Computed values

Zn₈Al (No. 166)
functional: r2SCAN meta-GGA
ΔHf: 0.0 eV/atom

pyrite-type iron diselenide
functional: r2SCAN meta-GGA
magnetization M: 0.0 Bohr magnetons per atom